{"compound": "tetragonal MnPt2Zn", "space_group": "I4/mmm", "method": "DFT (r2SCAN)", "unscreened free-carrier plasma energy ħω_p [eV]": 3.90, "minimum unscreened ħω_p over polarizations [eV]": 3.46, "solar absorptance of an opaque sample [%]": 39, "visible light transmittance of a 10 nm film [%]": 15, "hyperbolic spectral bandwidth Δ(ħω) [eV]": 0.00, "mean ε2 over 800–2500 nm (interband only, no Drude term)": 37}
{"compound": "monoclinic Pd3Pt2Au4", "space_group": "C2/m", "method": "DFT (r2SCAN)", "unscreened free-carrier plasma energy ħω_p [eV]": 5.37, "minimum unscreened ħω_p over polarizations [eV]": 4.63, "−ε′/ε″ (633 nm)": 0.62, "solar absorptance of an opaque sample [%]": 30, "visible light transmittance of a 10 nm film [%]": 26, "hyperbolic spectral bandwidth Δ(ħω) [eV]": 0.00}
{"compound": "URh6Pb", "space_group": "P4/mmm", "method": "DFT (r2SCAN)", "unscreened free-carrier plasma energy ħω_p [eV]": 4.20, "minimum unscreened ħω_p over polarizations [eV]": 4.14, "−ε′/ε″ (633 nm)": 0.01, "solar absorptance of an opaque sample [%]": 36, "visible light transmittance of a 10 nm film [%]": 15, "hyperbolic spectral bandwidth Δ(ħω) [eV]": 0.00}
{"compound": "orthorhombic Ca2LaZn4", "space_group": "Immm", "method": "DFT (r2SCAN)", "unscreened free-carrier plasma energy ħω_p [eV]": 3.64, "minimum unscreened ħω_p over polarizations [eV]": 2.61, "lowest plasmon energy [eV]": 11.48, "−ε′/ε″ (633 nm)": 1.2, "solar absorptance of an opaque sample [%]": 30, "visible light transmittance of a 10 nm film [%]": 40}
{"compound": "SrPt2Bi4", "space_group": "P42/mnm", "method": "r²SCAN+rVV10", "unscreened free-carrier plasma energy ħω_p [eV]": 3.38, "minimum unscreened ħω_p over polarizations [eV]": 3.07, "lowest plasmon energy [eV]": 11.64, "−ε′/ε″ (633 nm)": 0.22, "solar absorptance of an opaque sample [%]": 41, "visible light transmittance of a 10 nm film [%]": 23}
{"compound": "orthorhombic SrRhSb", "space_group": "Pnma", "method": "DFT (r2SCAN)", "unscreened free-carrier plasma energy ħω_p [eV]": 3.31, "minimum unscreened ħω_p over polarizations [eV]": 2.81, "lowest plasmon energy [eV]": 13.07, "−ε′/ε″ (633 nm)": 0.04, "solar absorptance of an opaque sample [%]": 49, "visible light transmittance of a 10 nm film [%]": 52}
{"compound": "orthorhombic SrGaZr2N4", "space_group": "Cmcm", "method": "DFT (r2SCAN)", "unscreened free-carrier plasma energy ħω_p [eV]": 2.80, "minimum unscreened ħω_p over polarizations [eV]": 1.17, "lowest plasmon energy [eV]": 1.76, "threshold photon energy ħω_ib for interband absorption [eV]": 0.76, "width of the transparent region above the plasmon frequency [eV]": 1.57, "solar absorptance of an opaque sample [%]": 68}
{"compound": "trigonal LaYPt2Ga2", "space_group": "P-3m1", "method": "DFT (r2SCAN)", "unscreened free-carrier plasma energy ħω_p [eV]": 4.26, "minimum unscreened ħω_p over polarizations [eV]": 4.10, "lowest plasmon energy [eV]": 12.89, "−ε′/ε″ (633 nm)": 0.44, "solar absorptance of an opaque sample [%]": 42, "visible light transmittance of a 10 nm film [%]": 44}
{"compound": "monoclinic Ti3NbN", "space_group": "C2/m", "method": "DFT (r2SCAN)", "unscreened free-carrier plasma energy ħω_p [eV]": 2.68, "minimum unscreened ħω_p over polarizations [eV]": 2.41, "lowest plasmon energy [eV]": 17.34, "−ε′/ε″ (633 nm)": 0.08, "solar absorptance of an opaque sample [%]": 40, "visible light transmittance of a 10 nm film [%]": 22}
{"compound": "rhombohedral SrPd2Al", "space_group": "R-3m", "method": "DFT (r2SCAN)", "unscreened free-carrier plasma energy ħω_p [eV]": 5.75, "minimum unscreened ħω_p over polarizations [eV]": 2.95, "lowest plasmon energy [eV]": 6.73, "−ε′/ε″ (633 nm)": 1.1, "solar absorptance of an opaque sample [%]": 34, "visible light transmittance of a 10 nm film [%]": 53}
{"compound": "orthorhombic Ca2Ag2Ga", "space_group": "Immm", "method": "DFT (r2SCAN)", "unscreened free-carrier plasma energy ħω_p [eV]": 4.47, "minimum unscreened ħω_p over polarizations [eV]": 2.90, "lowest plasmon energy [eV]": 3.18, "width of the transparent region above the plasmon frequency [eV]": 0.00, "−ε′/ε″ (633 nm)": 1.2, "solar absorptance of an opaque sample [%]": 30}
{"compound": "La5PdAg2", "space_group": "Pbam", "method": "DFT (r2SCAN)", "unscreened free-carrier plasma energy ħω_p [eV]": 2.16, "minimum unscreened ħω_p over polarizations [eV]": 1.83, "lowest plasmon energy [eV]": 10.78, "−ε′/ε″ (633 nm)": 0.53, "solar absorptance of an opaque sample [%]": 38, "visible light transmittance of a 10 nm film [%]": 32}
{"compound": "orthorhombic VMo2Cr3", "space_group": "Cmmm", "method": "DFT (r2SCAN)", "unscreened free-carrier plasma energy ħω_p [eV]": 5.91, "minimum unscreened ħω_p over polarizations [eV]": 5.48, "lowest plasmon energy [eV]": 10.86, "solar absorptance of an opaque sample [%]": 39, "visible light transmittance of a 10 nm film [%]": 11, "hyperbolic spectral bandwidth Δ(ħω) [eV]": 0.00}
{"compound": "Hf4Zn", "space_group": "I4/mmm", "method": "DFT (r2SCAN)", "unscreened free-carrier plasma energy ħω_p [eV]": 3.86, "minimum unscreened ħω_p over polarizations [eV]": 2.48, "lowest plasmon energy [eV]": 16.50, "solar absorptance of an opaque sample [%]": 44, "visible light transmittance of a 10 nm film [%]": 27, "hyperbolic spectral bandwidth Δ(ħω) [eV]": 0.00}
{"compound": "Rh3PtGe2", "space_group": "Pmc21", "method": "DFT (r2SCAN)", "unscreened free-carrier plasma energy ħω_p [eV]": 2.96, "minimum unscreened ħω_p over polarizations [eV]": 2.70, "lowest plasmon energy [eV]": 22.40, "−ε′/ε″ (633 nm)": 0.03, "solar absorptance of an opaque sample [%]": 41, "visible light transmittance of a 10 nm film [%]": 22}
{"compound": "tetragonal SrTi2Nb2O6", "space_group": "P4/mmm", "method": "r²SCAN+U", "unscreened free-carrier plasma energy ħω_p [eV]": 1.94, "minimum unscreened ħω_p over polarizations [eV]": 0.93, "lowest plasmon energy [eV]": 1.03, "width of the transparent region above the plasmon frequency [eV]": 0.00, "solar absorptance of an opaque sample [%]": 59, "visible light transmittance of a 10 nm film [%]": 36}